r2SCAN meta-GGA predicts that a N–Si defect pair (N_C–Si_C) in 4H-SiC in P6_3mc has a metastable (0/+1) level relative to the valence band maximum of 2.64 eV and a metastable (−1/0) level relative to the valence band maximum of 2.69 eV.